DFT results

Calculations on Bi4 Sc7 Zr1 (space group I-42m) with PET-OMat-S (machine-learned potential) yield a min. optical phonon freq. at Γ (imag. as negative) of 48.66 cm⁻¹.

Calculations on Bi3 La6 P1 Te2 (space group C2/m) with PBEsol yield a heat of formation of -1.33 eV/atom.